First-principles data

crystal; symmetry; system; theory; result
Sr5Sn3; I4/mcm; (001) surface, ending in Sn over 2 Sr and, on the other side, ending in 2 Sr over SrSn2; r²SCAN; "mean surface excess energy per unit area 0.77 J m-2; average isotropic surface stress (positive = tensile) -0.4 N/m"
BiCu3Se4; I-42m, No. 121; (110) facet, a half-occupied layer of Se termination above 2 Cu and, on the other side, a half-occupied layer of Se termination above BiCuSe2; r²SCAN; "mean surface excess energy per unit area 0.38 J m-2; average isotropic surface stress (positive = tensile) 0.4 N/m"
Sr10Al4Si6O; Immm, No. 71; (011) facet, SrO termination above Si and, on the other side, Si termination above Sr; r²SCAN; "mean surface excess energy per unit area 0.82 J m-2; average isotropic surface stress (positive = tensile) 0.6 N/m"
MgCu2-type BaPd2; -; (100) facet, 2 Pd termination above Ba and, on the other side, Ba termination above 2 Pd; r²SCAN; "mean surface excess energy per unit area 1.01 J m-2; average isotropic surface stress (positive = tensile) 1.5 N/m"
LaPdCu; P-6m2; (10-10) surface, ending in Cu over La and, on the other side, ending in Pd over La; r²SCAN; "mean surface excess energy per unit area 1.31 J m-2; average isotropic surface stress (positive = tensile) 1.4 N/m"
NdCu4Al8; I4/mmm; (101) surface, ending in Al over Cu2Al2 and, on the other side, ending in Al over NdCu2Al2; r²SCAN; "mean surface excess energy per unit area 1.22 J m-2; average isotropic surface stress (positive = tensile) 1.6 N/m"
La5Si3; I4/mcm, No. 140; (001) facet, Si termination above 2 La and, on the other side, 2 La termination above LaSi2; r²SCAN; "mean surface excess energy per unit area 0.81 J m-2; average isotropic surface stress (positive = tensile) 0.4 N/m"
Sc2RuZn2; I4/mmm, No. 139; (001) facet, Sc termination above Ru and, on the other side, Zn termination above Zn; r²SCAN; "mean surface excess energy per unit area 1.21 J m-2; average isotropic surface stress (positive = tensile) 1.4 N/m"
ZnMo2O4; Fd-3m, No. 227; (110) facet, MoO1.5 (out of MoO2) termination above ZnMoO2 and, on the other side, 0.5 O (out of MoO2) termination above ZnMoO2; r²SCAN+U; "mean surface excess energy per unit area 1.82 J m-2; filled surface-state level above E_v 0.44 eV; bulk CBM minus lowest unoccupied surface-state energy 0.88 eV; average isotropic surface stress (positive = tensile) 0.6 N/m"
TaCrMn; Imma; (011) surface, ending in Ta over Mn and, on the other side, ending in Cr2Mn over Ta; r²SCAN; "mean surface excess energy per unit area 2.52 J m-2; average isotropic surface stress (positive = tensile) 1.4 N/m"
Cr5Al8; R3m, No. 160; (10-11) facet, Al termination above 2 Al and, on the other side, Al termination above 2 Cr; r²SCAN; "mean surface excess energy per unit area 1.45 J m-2; average isotropic surface stress (positive = tensile) 1.2 N/m"
NiPd3Si4; P21/m, No. 11; (100) facet, a half-occupied layer of Si termination above Si, Si and Ni2Pd2 and, on the other side, a half-occupied layer of Si termination above Si and 4 Pd; r²SCAN; "mean surface excess energy per unit area 1.76 J m-2; average isotropic surface stress (positive = tensile) 2.1 N/m"
La4RuAu3; Pm, No. 6; (001) facet, Au termination above La; r²SCAN; "mean surface excess energy per unit area 0.88 J m-2; average isotropic surface stress (positive = tensile) 0.4 N/m"
ordered Fe3Sn0.5Si0.5; P4/mmm, No. 123; (101) facet, Fe termination above 2 Fe and, on the other side, Fe termination above SnSi; r²SCAN; "mean surface excess energy per unit area 1.86 J m-2; average isotropic surface stress (positive = tensile) 1.2 N/m"
LaAu3Ge; Cm, No. 8; (001) facet, a half-occupied layer of Au termination above La and, on the other side, a half-occupied layer of Au termination above 2 Au; r²SCAN; "mean surface excess energy per unit area 1.04 J m-2; average isotropic surface stress (positive = tensile) -0.2 N/m"
Sc3Te4; C2/m, No. 12; (001) facet, a half-occupied layer of Sc termination above Te; r²SCAN+rVV10; "mean surface excess energy per unit area 0.99 J m-2; average isotropic surface stress (positive = tensile) -0.1 N/m"